Simulation summary

Q: What does DFT-r2SCAN give for Ag4Zn8Ge (Pmm2, #25)?
A: The unscreened intraband plasma energy is 6.66 eV, the minimum unscreened plasma energy over polarizations is 5.34 eV, the lowest plasmon energy is 10.70 eV, the plasmonic quality factor −ε_1/ε_2 at 633 nm is 1.0, the solar absorptance of an opaque sample is 21 % and the VLT (10 nm film) is 21 %.